DFT results

When ordered VW<sub>0.5</sub>Mo<sub>0.5</sub>S<sub>4</sub> (Imm2, orthorhombic) is calculated with PBEsol+DMFT, the γ<sub>el</sub> is 11.868 mJ/(mol K²). When PdAu2In (P4/mmm) is calculated with PBEsol+DMFT, the γ<sub>el</sub> is 3.772 mJ/(mol K²). We ran PBEsol+DMFT on IrCo5Ag2 (Amm2) (+1% uniaxial strain along [001], other dimensions held) and found that its γ<sub>el</sub> is 273.44 mJ/(mol K²). When B11 AuTi is calculated with PBEsol+DMFT, the γ<sub>el</sub> is 2.816 mJ/(mol K²).